{"compound": "monoclinic PdS₂ (palladium disulfide)", "space_group": "C2/m", "system": "free holes", "method": "r2SCAN with spin–orbit coupling", "remark": "The undoped crystal's own electrons and holes change the coefficient by 10 μV/K or more up to 10¹⁹ per cm³ at 300 K, up to 10²⁰ at 600 K and up to 10²⁰ at 900 K, and the second set's often at heavier doping and lower temperature too. Those values, of which some even have their sign reversed, hang on the gap, and on giving electrons and holes the same relaxation time. r2SCAN usually makes a gap too narrow. HSE06 gives these bands a gap of 0.84 eV", "thermoelectric power at 600 K and a carrier density of 1e+18 cm⁻³ [μV K⁻¹]": -65, "thermoelectric power at 600 K and a carrier density of 1e+19 cm⁻³ [μV K⁻¹]": -13, "thermoelectric power at 600 K and a carrier density of 1e+20 cm⁻³ [μV K⁻¹]": 199, "thermoelectric power at 600 K and a carrier density of 1e+21 cm⁻³ [μV K⁻¹]": 80}
{"compound": "tetragonal LaAuO", "space_group": "P4/nmm", "system": "electron carriers", "method": "HSE06 with spin–orbit coupling", "thermoelectric power at 600 K and a carrier density of 1e+18 cm⁻³ [μV K⁻¹]": -227, "thermoelectric power at 600 K and a carrier density of 1e+19 cm⁻³ [μV K⁻¹]": -332, "thermoelectric power at 600 K and a carrier density of 1e+20 cm⁻³ [μV K⁻¹]": -181, "thermoelectric power at 600 K and a carrier density of 1e+21 cm⁻³ [μV K⁻¹]": -29}
{"compound": "monoclinic InNbO₄ (indium niobate)", "space_group": "C2/m", "system": "free holes", "method": "r2SCAN with spin–orbit coupling", "thermoelectric power at 600 K and a carrier density of 1e+18 cm⁻³ [μV K⁻¹]": 774, "thermoelectric power at 600 K and a carrier density of 1e+19 cm⁻³ [μV K⁻¹]": 575, "thermoelectric power at 600 K and a carrier density of 1e+20 cm⁻³ [μV K⁻¹]": 378, "thermoelectric power at 600 K and a carrier density of 1e+21 cm⁻³ [μV K⁻¹]": 187}
{"compound": "orthorhombic LiNb₃O₈ (lithium triniobate)", "space_group": "Cmcm", "system": "free holes", "method": "r2SCAN with spin–orbit coupling", "remark": "The holes are so heavy that they may hop rather than move in bands, which the calculation assumes", "thermoelectric power at 600 K and a carrier density of 1e+18 cm⁻³ [μV K⁻¹]": 792, "thermoelectric power at 600 K and a carrier density of 1e+19 cm⁻³ [μV K⁻¹]": 594, "thermoelectric power at 600 K and a carrier density of 1e+20 cm⁻³ [μV K⁻¹]": 395, "thermoelectric power at 600 K and a carrier density of 1e+21 cm⁻³ [μV K⁻¹]": 196}
{"compound": "hexagonal Cd(OH)Cl (cadmium chloride hydroxide)", "space_group": "P6₃mc", "system": "free holes", "method": "r2SCAN with spin–orbit coupling", "thermoelectric power at 600 K and a carrier density of 1e+18 cm⁻³ [μV K⁻¹]": 836, "thermoelectric power at 600 K and a carrier density of 1e+19 cm⁻³ [μV K⁻¹]": 638, "thermoelectric power at 600 K and a carrier density of 1e+20 cm⁻³ [μV K⁻¹]": 439, "thermoelectric power at 600 K and a carrier density of 1e+21 cm⁻³ [μV K⁻¹]": 241}